Simulation summary

1. Mg5CuAu4 (P4/mmm): r²SCAN colour parameter L* 95, a* coordinate in CIELAB color space -1, CIE 1976 b* coordinate 0.00, chroma (C*ab) 1